When CaCu₂F₁₁ in #140 is calculated with r2SCAN shifted to the HSE06 gap, the calculated onset above band gap is 0.12 eV, the onset of direct absorption at 10 per μm is 2.78 eV, the direct absorption at 589 nm is 0.00 per μm and the efficiency of an ideal solar cell 0.5 μm thick by direct absorption is 11.0 %.
We ran r2SCAN+U+rVV10 shifted to the HSE06 gap on TlAg₂VCl₆ in #1 and found that its calculated onset above band gap is 0.15 eV, its onset of direct absorption at 10 per μm is 4.41 eV, its direct absorption at 589 nm is 0.00 per μm and its efficiency of an ideal solar cell 0.5 μm thick by direct absorption is 14.3 %.
We ran r2SCAN+rVV10 shifted to the HSE06 gap on TaO₂I in #63 and found that its calculated onset above band gap is 0.49 eV, its onset of direct absorption at 10 per μm is 2.27 eV, its direct absorption at 589 nm is 6.9 per μm and its efficiency of an ideal solar cell 0.5 μm thick by direct absorption is 16.6 %.
We ran r2SCAN shifted to the HSE06 gap on RhAsS in #31 and found that its calculated onset above band gap is 1.00 eV, its onset of direct absorption at 10 per μm is 2.15 eV, its direct absorption at 589 nm is 7.9 per μm and its efficiency of an ideal solar cell 0.5 μm thick by direct absorption is 8.9 %.
When ordered MgTe₀.₈Se₀.₂ in #156 is calculated with r2SCAN+rVV10 shifted to the HSE06 gap, the calculated onset above band gap is 0.33 eV, the onset of direct absorption at 10 per μm is 4.37 eV, the direct absorption at 589 nm is 0.00 per μm and the efficiency of an ideal solar cell 0.5 μm thick by direct absorption is 3.9 %.
When C₄₀H₃₄N₄ in #2 is calculated with r2SCAN+rVV10 shifted to the HSE06 gap, the calculated onset above band gap is 0.00 eV, the onset of direct absorption at 10 per μm is 1.87 eV and the efficiency of an ideal solar cell 0.5 μm thick by direct absorption is 26.2 %.
We ran r2SCAN shifted to the HSE06 gap on K₂Li₂NpS₄ in #12 and found that its calculated onset above band gap is 0.27 eV, its onset of direct absorption at 10 per μm is 3.12 eV, its direct absorption at 589 nm is 0.00 per μm and its efficiency of an ideal solar cell 0.5 μm thick by direct absorption is 5.7 %.
When VOF in #5 is calculated with r2SCAN+U shifted to the HSE06 gap, the calculated onset above band gap is 0.01 eV, the onset of direct absorption at 10 per μm is 2.44 eV, the direct absorption at 589 nm is 0.00 per μm and the efficiency of an ideal solar cell 0.5 μm thick by direct absorption is 17.7 %.
When Ge3As2P in C2/m is calculated with r2SCAN+rVV10 shifted to the HSE06 gap, the calculated onset above band gap is 0.31 eV, the onset of direct absorption at 10 per μm is 2.16 eV, the direct absorption at 589 nm is 8.5 per μm and the efficiency of an ideal solar cell 0.5 μm thick by direct absorption is 26.9 %.
When PuTaO₆ in #12 is calculated with r2SCAN shifted to the HSE06 gap, the calculated onset above band gap is 0.21 eV, the onset of direct absorption at 10 per μm is 2.62 eV, the direct absorption at 589 nm is 0.00 per μm and the efficiency of an ideal solar cell 0.5 μm thick by direct absorption is 12.7 %.
When LaBi₂O₄Cl in #123 is calculated with r2SCAN shifted to the HSE06 gap, the calculated onset above band gap is 0.68 eV, the onset of direct absorption at 10 per μm is 4.22 eV, the direct absorption at 589 nm is 0.00 per μm and the efficiency of an ideal solar cell 0.5 μm thick by direct absorption is 4.4 %.
When LiCuHfSe₃ in #11 is calculated with r2SCAN shifted to the HSE06 gap, the calculated onset above band gap is 0.68 eV, the onset of direct absorption at 10 per μm is 2.61 eV, the direct absorption at 589 nm is 4.5 per μm and the efficiency of an ideal solar cell 0.5 μm thick by direct absorption is 16.6 %.